DFT results

Formula & Space group & Method & r2SCAN band gap before spin-orbit correction [eV] & measured \\
\hline
ScK₃Te₃ & C2/m & r²SCAN & 2.04 & - \\
C₅H₁₀ClN₃ & P2₁/c & r²SCAN & 4.68 & - \\
Sr2Si5N8 & Pmn21 & r²SCAN & 3.73 & optical gap = 4.4 eV (approximate, reflection spectrum) \\
K4IBr3 & Cmmm & r²SCAN & 4.67 & - \\
SrHfAs₂O₈ & C2/m & r²SCAN & 4.63 & - \\
Sr₃OS₂ & C2/c & r²SCAN & 3.01 & - \\
Ag3(PF6)Br2 & C2/m & r²SCAN & 2.27 & - \\